First-principles data

Q: What does HSE06 + spin-orbit coupling give for holes in CsAg(NO3)2 (C2/m) (remark: The holes are so heavy that they may hop rather than move in bands, which the calculation assumes)?
A: The absolute Seebeck coefficient S(T = 900 K) at doping level N = 1e+18 cm⁻³ is 852 uV/K, the absolute Seebeck coefficient S(T = 900 K) at doping level N = 1e+19 cm⁻³ is 654 uV/K, the absolute Seebeck coefficient S(T = 900 K) at doping level N = 1e+20 cm⁻³ is 455 uV/K and the absolute Seebeck coefficient S(T = 900 K) at doping level N = 1e+21 cm⁻³ is 255 uV/K.

Task: estimate the a learned potential, harmonic, on a structure that the potential relaxed and DFT didn't result for Ag2Ta4O11 (R-3c).
Answer: minimum optical mode frequency at Γ from a machine-learning force field (MLFF, imaginary modes negative) 35 cm-1, MLIP highest zone-center phonon frequency without the non-analytical correction 898 cm-1, lowest phonon frequency at cell-doubling wavevectors from a machine-learning potential (negative if imaginary) 31 cm-1, largest imaginary phonon frequency from a machine-learning potential (given as negative, 0 if none) 0 cm-1, MLIP maximum phonon frequency 907 cm-1 and ⟨ω_ph⟩ (ML potential) 344 cm-1